Calculated properties

Sr3Pd2Sb3 [Cmcm] by r2SCAN+rVV10 -> convex hull distance ΔE<sub>hull</sub> 13 meV per atom, cohesion energy 3.92 eV per atom, density of states at the Fermi level 0.28 per eV per atom, γ<sub>band</sub> 5.20 mJ/(mol K²), theoretical density 6.53 g/cm³, SOC-corrected formation energy -1.030 eV per atom
tetragonal Mg<sub>2</sub>Rh<sub>5</sub>GeP<sub>2</sub> [P4/mbm] by r²SCAN -> convex hull distance ΔE<sub>hull</sub> 54 meV per atom, cohesion energy 4.83 eV per atom, density of states at the Fermi level 0.33 per eV per atom, γ<sub>band</sub> 7.7 mJ/(mol K²), theoretical density 8.05 g/cm³